First-principles data

We ran MS0 on orthorhombic Ga₅N₃O₃ (Pmm2, #25) and found that its volume of the unit cell is 135.4 Å³, its number of atoms in the cell is 11 and its volume per atom is 12.31 Å³.